First-principles data

AsSeI (space group P2_1/c) / vdW-DF-cx / cell volume V (12 atoms) 336.5 Å³ / volume per atom 28.04 Å³
TbGeBi (space group Cmcm) / GGA-PBEsol / cell volume V (12 atoms) 296.9 Å³ / volume per atom 24.75 Å³
Sc10Ru2Sn5 (space group Cm) / r²SCAN / cell volume V 754.8 Å³ / number of atoms in the cell 34
IrMnLiH6 (space group Cm) / r²SCAN / cell volume V 144.2 Å³ / number of atoms in the cell 18